First-principles data

When tetragonal AISe is calculated with DFT-LDA, the unit cell volume (16 atoms) is 432.2 Å³ and the volume per atom is 27.02 Å³. We ran r2SCAN meta-GGA on Th2N2Se in P-3m1 and found that its unit cell volume is 101.7 Å³ and its number of formula units Z is 1. We ran MACE-MPA-0 (machine-learned potential) on Ag2HgSnS2TeSe in P1 and found that its unit cell volume (8 atoms) is 228.6 Å³ and its volume per atom is 28.57 Å³. We ran PET-OMat-S (machine-learned potential) on the W-Ir-Pt compound W2IrPt in Cmmm and found that its unit cell volume is 122.9 Å³ and its number of formula units Z is 2. We ran EAM (force field) on the Ta-W-Mo-Cu compound TaWMo3Cu in R3m and found that its unit cell volume (hexagonal axes) is 290.6 Å³ and its number of atoms in the cell is 18. When platinum manganese (MnPt) in Pmma is calculated with DFT (PBEsol) (remark: not the ground state), the unit cell volume is 58.01 Å³ and the number of formula units Z is 2. When hafnium molybdenum antimonide (HfMoSb4) in Cm is calculated with r2SCAN meta-GGA, the unit cell volume (Z = 2) is 277.4 Å³ and the volume per atom is 23.12 Å³. When Na3Sr3P2Sb in P-62m is calculated with r2SCAN meta-GGA, the unit cell volume is 245.8 Å³ and the number of formula units Z is 1. When copper dialuminide (CuAl2) in P2/m is calculated with GAM, the unit cell volume is 85.81 Å³, the number of atoms in the cell is 6 and the volume per atom is 14.30 Å³. When rhombohedral barium metatitanate in R3m is calculated with rigid-ion Morse (force field) (remark: doubtful), the unit cell volume (hexagonal axes) is 192.3 Å³ and the number of formula units Z is 3. We ran DFT (PBE) on calcium indium selenide (CaIn2Se4) in I-4 and found that its unit cell volume is 424.6 Å³ and its number of formula units Z is 2. We ran DFT (PBEsol) on Cd2HgSeTe2 in P3m1 and found that its unit cell volume is 193.6 Å³ and its number of formula units Z is 1. We ran r2SCAN meta-GGA on the Nb-V-Rh compound Nb6VRh in I4/mmm and found that its unit cell volume (Z = 2) is 270.1 Å³. We ran r2SCAN meta-GGA on yttrium indium aluminum nitride (Y3In3Al2N8) in Cm and found that its unit cell volume is 400.8 Å³, its number of atoms in the cell is 32 and its volume per atom is 12.52 Å³. We ran vdW-DF3-opt2 on K2NiF4-type Rb2MgF4 in I4/mmm and found that its unit cell volume is 227.1 Å³ and its number of formula units Z is 2. When yttrium nickel germanide (YNiGe2) in R-3m is calculated with r2SCAN meta-GGA, the unit cell volume (hexagonal axes, 12 atoms) is 211.9 Å³.